Computed values

SnTe2 (P-3m1); r²SCAN+rVV10; sliding barrier ΔE_slide 2.64 meV Å⁻²; sliding barrier ΔE_slide (larger value if there are two inequivalent gaps) 2.64 meV Å⁻²